First-principles data

* 1T-PdSe2, initially C2/m: r2SCAN-L (remark: doubtful: it includes the strain energy of another functional's geometry) energy relative to the Pnnm phase -33.46 meV per atom